threefold vacancy beside Y in ZrO2 at Δμ(O) = −3.9 eV was studied in VASP (PBEsol, Makov-Payne), where its optical ionization energy of the first trapped electron equals 1.77 eV, its effective U equals 0.620 eV and its EB equals 0.615 eV.